Q: What does r2SCAN meta-GGA give for WRe2N (P3m1)?
A: The ΔEf is -0.15 eV/atom.

Task: estimate the r2SCAN meta-GGA result for RaHg4F12 (Im-3m).
Answer: ΔEf -1.86 eV/atom